1. Mg3TiPd4 (P4/mmm, #123): mBEEF conventional cell volume 125.2 Å³, number of formula units Z 1